{"compound": "orthorhombic TiNbAl3Pt3", "space_group": "#25", "method": "BEEF-vdW", "volume of the conventional unit cell [Å³]": 253.5, "number of atoms in the cell": 16}
{"compound": "trigonal Zr2VC3", "space_group": "#164", "method": "DFT-r2SCAN", "volume of the conventional unit cell [Å³]": 69.74, "number of formula units Z": 1}
{"compound": "orthorhombic Ca2Ga2O5", "space_group": "#46", "method": "DFT-HSE06", "volume of the conventional unit cell (36 atoms) [Å³]": 435.6}
{"compound": "rock-salt KBr", "space_group": "Fm-3m", "method": "DFT (LDA)", "volume of the conventional unit cell (Z = 4) [Å³]": 258.1}
{"compound": "K2CdCl4", "space_group": "C2/m", "method": "MACE-MPA-0 (machine-learned potential)", "volume of the conventional unit cell (Z = 2) [Å³]": 403.3}
{"compound": "nickel orthosilicate spinel", "method": "PET-OMat-S (machine-learned potential)", "volume of the conventional unit cell (56 atoms) [Å³]": 535.6, "volume per atom [Å³]": 9.564}
{"compound": "Pb4SeSTe2", "space_group": "P4/mmm", "method": "DFT-r2SCAN", "volume of the conventional unit cell [Å³]": 253.8, "number of atoms in the cell": 8}
{"compound": "orthorhombic Ag8GeS6", "space_group": "#33", "method": "vdW-DF3-opt2", "remark": "it relaxed far from the starting structure", "volume of the conventional unit cell [Å³]": 1186, "number of atoms in the cell": 60}
{"compound": "rhombohedral octalithium plumbate", "space_group": "#148", "method": "LAK", "volume of the conventional unit cell (hexagonal axes, Z = 3) [Å³]": 422.2, "volume per atom [Å³]": 9.383}
{"compound": "pyrite-type platinum diantimonide", "space_group": "#205", "method": "DFT-r2SCAN", "volume of the conventional unit cell (Z = 4) [Å³]": 275.2}
{"compound": "triclinic Hg7InS6Cl5", "space_group": "#2", "method": "r²SCANh", "volume of the conventional unit cell (Z = 2) [Å³]": 992.9}
{"compound": "monoclinic CuNi2(HPO4)2(OH)2", "space_group": "#14", "method": "DFT-r2SCAN", "volume of the conventional unit cell [Å³]": 358.0, "number of atoms in the cell": 38, "volume per atom [Å³]": 9.420}
{"compound": "orthorhombic Ni2Pd2Sn3", "space_group": "#38", "method": "vdW-DF2", "remark": "doubtful: it relaxed to a cell whose proportions differ from the given one's by over 8%", "volume of the conventional unit cell [Å³]": 293.9, "number of atoms in the cell": 14, "volume per atom [Å³]": 20.99}
{"compound": "ScGa2YN4", "space_group": "Cmmm", "method": "DFT-r2SCAN", "volume of the conventional unit cell [Å³]": 184.8, "number of formula units Z": 2}
{"compound": "Hf3ZrIr4As4", "space_group": "P-43m", "method": "DFT-HSE06", "volume of the conventional unit cell (12 atoms) [Å³]": 225.6, "volume per atom [Å³]": 18.80}
{"compound": "KGaH2", "space_group": "Cmcm", "method": "DFT-PBEsol", "volume of the conventional unit cell [Å³]": 281.5, "number of atoms in the cell": 16}
{"compound": "Ag8Cd", "space_group": "I4/mmm", "method": "BEEF-vdW", "volume of the conventional unit cell [Å³]": 340.5, "number of atoms in the cell": 18}
{"compound": "orthorhombic GaAl3", "space_group": "#65", "method": "SCAN+rVV10", "volume of the conventional unit cell [Å³]": 129.8, "number of formula units Z": 2, "volume per atom [Å³]": 16.22}
{"compound": "monoclinic NaAsS2", "space_group": "#15", "method": "r²SCAN+rVV10", "volume of the conventional unit cell (Z = 4) [Å³]": 351.0}
{"compound": "tetragonal MgHf4Zn", "space_group": "#123", "method": "DFT-PBEsol", "volume of the conventional unit cell [Å³]": 123.0, "number of formula units Z": 1, "volume per atom [Å³]": 20.50}
{"compound": "GaAl3N2As2", "space_group": "P-4m2", "method": "PET-OMat-S (machine-learned potential)", "volume of the conventional unit cell [Å³]": 131.2, "number of atoms in the cell": 8}
{"compound": "monoclinic bismuth selenoiodide", "space_group": "#12", "method": "rVV10", "volume of the conventional unit cell [Å³]": 411.5, "number of atoms in the cell": 12}
{"compound": "monoclinic Mg2HfZrN4", "space_group": "#10", "method": "DFT-r2SCAN", "volume of the conventional unit cell [Å³]": 90.71, "number of atoms in the cell": 8, "volume per atom [Å³]": 11.34}
{"compound": "rhombohedral K4IO6", "space_group": "#167", "method": "DFT-r2SCAN", "volume of the conventional unit cell (hexagonal axes) [Å³]": 1172, "number of formula units Z": 6}
{"compound": "monoclinic UCo2Ni2In", "space_group": "#6", "method": "DFT-r2SCAN", "volume of the conventional unit cell (Z = 2) [Å³]": 165.2}
{"compound": "SrBiO2Cl", "space_group": "Cmcm", "method": "PET-OMat-S+D3(BJ) (machine-learned potential)", "volume of the conventional unit cell [Å³]": 400.4, "number of formula units Z": 4, "volume per atom [Å³]": 20.02}
{"compound": "trigonal CoAg3Cu2", "space_group": "#156", "method": "EAM (force field)", "volume of the conventional unit cell [Å³]": 88.18, "number of formula units Z": 1, "volume per atom [Å³]": 14.70}
{"compound": "tetragonal CaIrSn3", "space_group": "#107", "method": "DFT-r2SCAN", "volume of the conventional unit cell (Z = 2) [Å³]": 251.4, "volume per atom [Å³]": 25.14}
{"compound": "rhombohedral Mg4Rh3Ag", "space_group": "#166", "method": "DFT-r2SCAN", "volume of the conventional unit cell (hexagonal axes, Z = 3) [Å³]": 367.7}
{"compound": "tetragonal Mo2Rh", "space_group": "#139", "method": "vdW-DF2", "volume of the conventional unit cell (Z = 2) [Å³]": 97.59}
{"compound": "spinel ZnCo2S4", "method": "DFT-PBEsol", "volume of the conventional unit cell (56 atoms) [Å³]": 852.9}
{"compound": "rhombohedral ordered RuGe0.25Si0.75", "space_group": "#146", "method": "DFT-PBE", "volume of the conventional unit cell (hexagonal axes) [Å³]": 326.9, "number of atoms in the cell": 24}